Computed values

r2SCAN (on a learned potential's structures, which DFT didn't relax again where its forces were small, with any size correction from that potential's own relaxations) gives monoclinic InVO4 (space group C2/m) (remark: here with no correction for the supercell's size) a 3D percolation barrier for interstitial H migration of 0.495 eV.